Crystal  Space group  Case  Method  Remark  Result
YFe2GeP  No. 107  -  PBEsol+DMFT  -  largest lasting moment of a d shell in the paramagnet 0.207 μB; largest instantaneous moment of a d shell 1.695 μB; mass enhancement of the quasiparticles 1.310
Ag2InNiF8  No. 10  -  PBEsol+DMFT  -  largest lasting moment of a d shell in the paramagnet 1.890 μB; largest instantaneous moment of a d shell 1.919 μB
LiFe2B2  I4/mmm  on the lattice of MgFe2B2  PBEsol+DMFT  -  largest lasting moment of a d shell in the paramagnet 0.954 μB; largest instantaneous moment of a d shell 1.957 μB; mass enhancement of the quasiparticles 2.398
Sr2YFe3O9  P-3m1  -  PBEsol+DMFT  -  largest lasting moment of a d shell in the paramagnet 4.014 μB; largest instantaneous moment of a d shell 4.135 μB
Ta2VFe3  No. 166  -  PBEsol+DMFT  -  largest lasting moment of a d shell in the paramagnet 0.431 μB; largest instantaneous moment of a d shell 1.817 μB; mass enhancement of the quasiparticles 1.364
WVS4  No. 164  vanadium-site Cr, site fraction 1/6  PBEsol+DMFT  -  largest lasting moment of a d shell in the paramagnet 1.262 μB; largest instantaneous moment of a d shell 2.244 μB
CrHfCN  Cm  -  PBEsol+DMFT  -  largest lasting moment of a d shell in the paramagnet 2.624 μB; largest instantaneous moment of a d shell 2.965 μB
HfZr3VN5  No. 107  -  PBEsol+DMFT  not the ground state  largest lasting moment of a d shell in the paramagnet 2.279 μB; largest instantaneous moment of a d shell 2.596 μB
ZrNbGaC  No. 164  P3m1 ordering, 0% unlike pairs  PBEsol+DMFT  -  largest lasting moment of a d shell in the paramagnet 0.077 μB; largest instantaneous moment of a d shell 1.697 μB; mass enhancement of the quasiparticles 1.042
Ti3S4Te2  P3m1  -  PBEsol+DMFT  -  largest lasting moment of a d shell in the paramagnet 0.092 μB; largest instantaneous moment of a d shell 1.518 μB; mass enhancement of the quasiparticles 1.093
FeCoS2  No. 115  -  PBEsol+DMFT  -  largest lasting moment of a d shell in the paramagnet 0.216 μB; largest instantaneous moment of a d shell 1.823 μB; mass enhancement of the quasiparticles 1.332
SrRhGa  No. 129  under biaxial strain of +1.5% in the (001) plane, other dimensions fixed  PBEsol+DMFT  -  largest lasting moment of a d shell in the paramagnet 0.026 μB; largest instantaneous moment of a d shell 1.115 μB; mass enhancement of the quasiparticles 1.031
MnPbTeO6  No. 149  O-site F, dopant: F, 2.78%  PBEsol+DMFT  not the ground state  largest lasting moment of a d shell in the paramagnet 3.906 μB; largest instantaneous moment of a d shell 3.994 μB
HfTiCoIn  No. 99  -1% uniaxial strain parallel to [110]  PBEsol+DMFT  -  largest lasting moment of a d shell in the paramagnet 0.471 μB; largest instantaneous moment of a d shell 1.653 μB; mass enhancement of the quasiparticles 1.413
Pt6Ni5Zn  Immm  -  PBEsol+DMFT  -  largest lasting moment of a d shell in the paramagnet 0.355 μB; largest instantaneous moment of a d shell 1.066 μB; mass enhancement of the quasiparticles 1.643
MgVCo4Ga2  P4/mmm  -  PBEsol+DMFT  -  largest lasting moment of a d shell in the paramagnet 0.291 μB; largest instantaneous moment of a d shell 1.780 μB; mass enhancement of the quasiparticles 1.596
ZrCrIr6  No. 123  fixed VCrIr6 cell  PBEsol+DMFT  -  largest lasting moment of a d shell in the paramagnet 0.555 μB; largest instantaneous moment of a d shell 2.087 μB; mass enhancement of the quasiparticles 1.206
Ta2NiSi3  No. 69  -  PBEsol+DMFT  -  largest lasting moment of a d shell in the paramagnet 0.024 μB; largest instantaneous moment of a d shell 0.940 μB; mass enhancement of the quasiparticles 1.015
KFeO3  No. 148  -  PBEsol+DMFT  -  largest lasting moment of a d shell in the paramagnet 2.834 μB; largest instantaneous moment of a d shell 3.108 μB
Sc2FeRu3C2P2  No. 8  -  PBEsol+DMFT  -  largest lasting moment of a d shell in the paramagnet 0.185 μB; largest instantaneous moment of a d shell 1.712 μB; mass enhancement of the quasiparticles 1.154
Co4CuAg  No. 123  superlattice period 1 + 1  PBEsol+DMFT  -  largest lasting moment of a d shell in the paramagnet 1.032 μB; largest instantaneous moment of a d shell 1.674 μB; mass enhancement of the quasiparticles 2.868
Zr2CrN3 (010)  No. 71  9.0 Å slab  PBEsol+DMFT  -  largest lasting moment of a d shell in the paramagnet 3.688 μB; largest instantaneous moment of a d shell 3.815 μB
La2Co2Si  No. 166  -  PBEsol+DMFT  -  largest lasting moment of a d shell in the paramagnet 0.120 μB; largest instantaneous moment of a d shell 1.391 μB; mass enhancement of the quasiparticles 1.160
Mg2CoSn  No. 194  -  PBEsol+DMFT  -  largest lasting moment of a d shell in the paramagnet 0.205 μB; largest instantaneous moment of a d shell 1.319 μB; mass enhancement of the quasiparticles 1.371